DFT results

We ran r²SCAN on orthorhombic SbAl₄PAs₄ (Imm2, #44) (P = 4 GPa) and found that its average volume per atom is 23 A^3/atom.